We ran BEEF-vdW, on RPBE's structures on the (001) surface plane of orthorhombic hafnium sulfide (Hf₂S₃) in Fddd, no. 70 (slab: large) and found that its adsorption energy of H by BEEF-vdW is -0.09 eV.